Computed values

crystal  space group  system  method  remark  result
amorphous Hf76La19Si5 oxide  -  -  r2SCAN+rVV10  a learned potential made the glass; this method failed its lab check; its conductivities tend to be low  harmonic Allen-Feldman heat conductivity at 300 K 0.806 W m⁻¹ K⁻¹; thermal diffusivity α at 300 K 0.327 mm²/s
As1 Cd1 In1 S1  #160  compare: mixture  RPBE against the same mixture relaxed again  -  RPBE reaction energy for formation from the competing phases 17 meV/atom
ordered Mg0.4Cd0.4Hg0.2Te  #160  under biaxial strain of -3.6% in the (0001) plane, other dimensions fixed  PBEsol  -  softest optical mode frequency at q = 0 (negative if unstable) 13.70 cm^-1
Au4 Cu1 O2 Rb7  #71  -  r2SCAN  -  O 2p electron count per atom (filled states) 5.3; occupied O 2p band centre relative to the VBM -2.15 eV
Sc6Co2Ge  Immm  -  PBEsol+DMFT at 600 K with a fixed double counting, paramagnetic  -  DMFT-calculated electronic gap of the paramagnet 0.0 eV; ratio of the DMFT effective mass to the band mass 1.05; DMFT Sommerfeld coefficient per mole of formula units 10.9 mJ/(mol K²); largest equal-time local moment along one axis in DMFT 1.40 μ_B; maximum single-axis long-lived local moment of the paramagnetic phase from DMFT 0.06 μ_B
C18H20N4O6  #2  -  r2SCAN+rVV10  -  distance between the nearest hydrogen and nitrogen atoms 1.03 angstrom; distance between the nearest hydrogen and oxygen atoms 1.06 angstrom; distance between the nearest carbon and hydrogen atoms 1.08 angstrom; distance between the nearest carbon and oxygen atoms 1.22 angstrom; distance between the nearest carbon and nitrogen atoms 1.34 angstrom
P3 Tl1 Zn4  #166  -  r2SCAN  -  bandgap calculated with spin–orbit coupling (SOC) 0.00 eV
Cl4 Np1 O1  #87  -  r2SCAN+rVV10  -  ω_max 691 cm^-1; zone-center wavenumber νLO of the highest longitudinal mode 691 cm^-1; mean phonon frequency 186 cm^-1; Debye temperature θD from the average phonon frequency 357 K; largest frequency gap in the phonon band structure 59 cm^-1; vibrational energy at 0 K 34.6 meV/atom
Ac2 Ca1 Hf1 O6  #14  -  r2SCAN  -  energy above the ground-state hull 0.0 meV/atom; E_coh per atom 6.93 eV atom⁻¹; mass density 8.41 g/cm^3; formation energy with SOC -3.670 eV atom⁻¹
Pd1 Sb3  #204  -  r2SCAN+rVV10  -  Pd 4d electron count per atom (filled states) 9.2; barycentre of the filled part of the Pd 4d band referenced to the Fermi energy -4.17 eV; Sb 5s electron count per atom (filled states) 1.7; barycentre of the filled part of the Sb 5s band referenced to the Fermi energy -9.65 eV; Sb 5p electron count per atom (filled states) 3.2; barycentre of the filled part of the Sb 5p band referenced to the Fermi energy -3.56 eV
Ga3 Ge2 Mn1 Sc3  #189  -  r2SCAN  -  mean atomic volume 17.3 Å^3/atom
paramontroseite vanadium dioxide  #62  -  PBEsol  -  softest optical mode frequency at q = 0 (negative if unstable) 55.35 cm^-1
O4 Sc1 Y1  #8  point defect C_O, Wyck. 2a, frac. coords. 0.78 0 0.66  r2SCAN with HSE06 band edges  -  zero-phonon transition energy for hole capture by the q = 0 defect 2.85 eV; structural relaxation energy after a defect of charge 0 captures a hole 1.40 eV; mean phonon energy of the q → q + 1 hole-capture transition with q = 0 78 meV; classical barrier height Eb for nonradiative h⁺ capture at q = 0 0.37 eV; PL peak position for radiative hole capture by the 0 charge state 1.45 eV; emission bandwidth at 300 K for hole capture by a center of charge 0 0.82 eV
Ca6TeSe5  C2/m  holes  HSE06 + spin-orbit coupling  -  thermoelectric power (TEP) at 300 K with doping of 1e+18 per cubic centimetre 475 uV/K; thermoelectric power (TEP) at 300 K with doping of 1e+19 per cubic centimetre 281 uV/K; thermoelectric power (TEP) at 300 K with doping of 1e+20 per cubic centimetre 112 uV/K; thermoelectric power (TEP) at 300 K with doping of 1e+21 per cubic centimetre 29 uV/K
elpasolite Cs2NaTbCl6  -  -  r2SCAN+rVV10 and r2SCAN  -  electron Fröhlich coupling constant 7.59; hole Fröhlich coupling constant 10.1; mean energy of the longitudinal polar phonons 20 meV
Br6 Mo1 Rb1  #15  -  r2SCAN+U+rVV10  -  energy above the ground-state hull 112 meV/atom; mass density 4.20 g/cm^3
Ag5PTe2S4  Amm2  -  r2SCAN  -  principal EFG component Vzz at the P site 0.56 ×10²¹ V/m²; EFG asymmetry parameter η at the P site 0.66; principal EFG component Vzz at the Te site 51.4 ×10²¹ V/m²
Ba1 In2 Nd2 O7  #136  -  r2SCAN  -  principal EFG component Vzz at the Ba site -14.5 ×10²¹ V/m²; EFG asymmetry parameter η at the Ba site 0.35; modulus of the barium nuclear quadrupole coupling e²Qq/h 82.6 MHz; highest nuclear quadrupole resonance frequency of barium 42.2 MHz; principal EFG component Vzz at the In site 4.80 ×10²¹ V/m²; EFG asymmetry parameter η at the In site 0.43
monoclinic zinc metasilicate pyroxene  -  -  r2SCAN  -  rate of change of band-gap energy with temperature at 300 K -0.94 meV/K; zero-point renormalization of the band gap -583 meV; Eg(300 K) − Eg(static lattice) -744 meV; Eg(300 K) − Eg(0 K) -161 meV; isotropic average of the electronic dielectric tensor 3.10
As1 Ca1 P2  #2  -  r2SCAN  without LO-TO splitting  ω_max(Γ) 451 cm^-1
manganese tellurite  #62  -  r2SCAN+U  -  magnitude of the Mn spin magnetic moment with spin-orbit coupling 4.26 μ_B
lithium orthotitanate  #63  positive charge carriers (holes)  HSE06 + spin-orbit coupling  -  maximum power factor divided by relaxation time at 300 K 25 ×10¹⁰ W/(m K² s); maximum power factor divided by relaxation time at 600 K 36 ×10¹⁰ W/(m K² s); maximum power factor divided by relaxation time at 900 K 38 ×10¹⁰ W/(m K² s)
calcium orthogermanate  #62  point defect Li_Ca, Wyck. 4a, frac. coords. 0 0 0  DD-RSH-CAM  further charges may be stable  (-/0) charge transition level above the VBM 2.89 eV; (-/0) charge transition level below the CBM 4.80 eV
Sb4 Sn1 Te1  #10  -  r2SCAN+rVV10  -  mean atomic volume 29.4 Å^3/atom
Pt1 Rh2 Y3  #123  -  r2SCAN  -  elastic constant C11 157 GPa; elastic constant C12 104 GPa; elastic constant C13 94.2 GPa; elastic constant C33 166 GPa; elastic constant C44 37.9 GPa; elastic constant C66 37.6 GPa
Cu2 Ni1 Te4 Zn1  #121  -  r2SCAN+rVV10  metallic, and in good metals electrons carry most of the heat  K/G 5.39; speed of longitudinal sound waves 3.38 km/s; transverse acoustic velocity 1.30 km/s; Debye velocity 1.48 km/s; θD 151 K; κ_min 0.39 W m⁻¹ K⁻¹
Al3 Au1 Si2 Y3  #157  point defect Au_Y^×, supercell of 54 atoms  r2SCAN  -  DOS near EF (about ±0.4 eV) 0.420 states/eV per atom
DyRhGe2  Immm  -  r2SCAN  -  density of states at the Fermi level 0.25 per eV per atom
Ca1 Ga6 Ni6  #71  -  r2SCAN  -  reflectance at 450 nm 46 %; reflectance at 550 nm 55 %; reflectance at 633 nm 65 %; reflectance at 650 nm 66 %
Nb12PdGa3  Pmmm  -  r2SCAN  -  absorption cross section per unit volume of a small sphere in water from 400 to 700 nm 11 μm²/μm³; absorption cross section per unit volume of a small sphere in water from 700 to 1350 nm 3.7 μm²/μm³
Ca1 Co1 La2 Mg1  #123  -  r2SCAN  -  shear modulus 19.5 GPa; elastic modulus 49.8 GPa; transverse contraction ratio 0.28; mass density 4.39 g/cm^3; bulk modulus B 37.5 GPa; universal anisotropy index (5G_V/GR + KV/KR − 6) 0.12
C2H13B11KNO  #12  -  r2SCAN+rVV10  -  mean Bader charge on potassium atoms 0.89 e; mean Bader charge on boron atoms 0.70 e; mean Bader charge on carbon atoms 0.09 e; mean Bader charge on oxygen atoms -1.26 e; mean Bader charge on nitrogen atoms -1.32 e; mean Bader charge on hydrogen atoms -0.48 e